Calculated properties

1. Cd2SeTe (P3m1, No. 156): PBE+D3(BJ) cell volume (4 atoms) 127.5 Å³, volume per atom 31.86 Å³